Calculated properties

DFT (r2SCAN) run on orthorhombic copper rhodium fluoride (Cu2RhF6) [Pnnm, #58], 300 K finished: cubic anharmonic force as a percentage of the harmonic force at classical thermal displacements = 22, four-phonon share of heat-carrying phonon scattering in per cent = 13, tunnelling contribution as a percentage of thermal conductivity = 17
DFT (LDA) run on half-Heusler BiCoHf finished: lowest ω_opt(Γ) (< 0 if imaginary) = 155.6 cm-1